DFT results

compound	symmetry	system	method	result
Li4In2Al2Se3S5	P1, no. 1	biaxially strained by +1% in the (100) plane, cell otherwise fixed	GGA-PBEsol	E_strain 1.145 meV/atom; avg. in-plane stress (+ = tension) 0.931 GPa
Na3WO3F3	R3, no. 146	under uniaxial strain of +2.4% in the [0001] direction	GGA-PBEsol	E_strain 1.272 meV/atom; uniaxial tensile stress (negative in compression) 1.280 GPa
Rb2Si2Se5	C2/c, no. 15	biaxially strained by -2.4% in the (001) plane	r2SCAN meta-GGA	E_strain 2.115 meV/atom; avg. in-plane stress (+ = tension) -0.517 GPa
Ca2Au5Al2	P4/mmm	+1% biaxial strain in the (100) plane, other dimensions held	BLYP	E_strain 1.661 meV/atom; avg. in-plane stress (+ = tension) 1.215 GPa
HfTiGe	P-62m, no. 189	under uniaxial strain of +2% in the [11-20] direction	PET-MAD-S 1.6 (machine-learned potential)	E_strain 3.527 meV/atom; uniaxial tensile stress (negative in compression) 3.135 GPa
B2AsSb	R3m, no. 160	biaxially strained by +2.4% in the (0001) plane	GGA-PBEsol	E_strain 15.99 meV/atom; avg. in-plane stress (+ = tension) 6.501 GPa
GaAl2N3	Immm, no. 71	under uniaxial strain of -2.4% in the [010] direction	GGA-PBEsol	E_strain 5.349 meV/atom; uniaxial tensile stress (negative in compression) -8.409 GPa
AlSiSb	P3m1, no. 156	biaxially strained by +3% in the (11-20) plane	r2SCAN meta-GGA	E_strain 20.08 meV/atom; avg. in-plane stress (+ = tension) 3.922 GPa
Hg2Zn5S5Se2	R3m, no. 160	biaxially strained by +1.6% in the (0001) plane, cell otherwise fixed	MACE-MPA-0 (machine-learned potential)	E_strain 4.723 meV/atom; avg. in-plane stress (+ = tension) 1.974 GPa
WMoS3Te	-	sheet, +1.6% biaxial strain in its plane	Stillinger-Weber (force field)	E_strain 5.886 meV/atom; average in-plane stress σ2D (+ tensile, − compressive) 1.878 N/m
Rh5Ni	P4/mmm, no. 123	under uniaxial strain of -2% in the [001] direction	MACE-MPA-0 (machine-learned potential)	E_strain 4.066 meV/atom; uniaxial tensile stress (negative in compression) -4.599 GPa
V4FeW3	Im-3m, no. 229	[110]–[001] shear strain: +1.8%	PET-OMAD-S (machine-learned potential)	E_strain 1.006 meV/atom; shear stress τ 1.332 GPa